Task: estimate the r2SCAN meta-GGA result for tetragonal RuSn2Ba4O10 [I4/mmm].
Answer: bulk modulus K 136 GPa

Q: What does r²SCAN+rVV10 give for orthorhombic InLuBa2Se5 [Cmc21] (T/K = 600)?
A: The intragrain lattice thermal conductivity along a for a grain size of 100 nm is 1.3 W m-1 K-1, the lattice contribution to the thermal conductivity along b within one grain of size 100 nm is 0.46 W m-1 K-1 and the lattice thermal conductivity along the c axis within a single 100 nm grain is 0.59 W m-1 K-1.